Computed values

Cu2Cr3TaS8 (copper chromium tantalum sulfide) [Pmna] | r²SCAN | conventional cell volume (28 atoms) 491.1 Å³ | volume per atom 17.54 Å³
Fe7Co2 [P-3m1] | OFR2 | unit cell volume (Z = 1) 100.4 Å³ | volume per atom 11.15 Å³
TiVMnCo intermetallic [P4mm] | PET-OMat-S (machine-learned potential) | conventional cell volume 49.96 Å³ | number of formula units Z 1 | volume per atom 12.49 Å³
AgCo3Al4 intermetallic [P4/mmm] | optB88-vdW | cell volume V 103.7 Å³ | number of atoms in the cell 8 | volume per atom 12.96 Å³
rutile tin dioxide [P4_2/mnm] | MACE-MPA-0 (machine-learned potential) | cell volume V (6 atoms) 75.20 Å³ | volume per atom 12.53 Å³
LaVMn2 intermetallic [P4/nmm] | r²SCAN | unit-cell volume (24 atoms) 472.6 Å³
Zr3Ti2NbNi9 [Cm] | GGA-PBEsol | conventional cell volume 408.7 Å³ | number of formula units Z 2
CsRb3Tl2In2Te4 [Pm] | PBE0-1/3 | conventional cell volume (12 atoms) 521.4 Å³
AlBN2 [P3m1] | r²SCAN | unit cell volume (Z = 1) 32.95 Å³ | volume per atom 8.237 Å³
TlYS2 [R-3m] | rVV10 | unit-cell volume (hexagonal axes) 318.5 Å³ | number of atoms in the cell 12
BaPdTe (barium palladium telluride) [F-43m] | B1WC | volume of the unit cell (Z = 4) 346.5 Å³
GaB2As3 [P3m1] | GGA-PBEsol | unit cell volume 98.07 Å³ | number of atoms in the cell 6 | volume per atom 16.34 Å³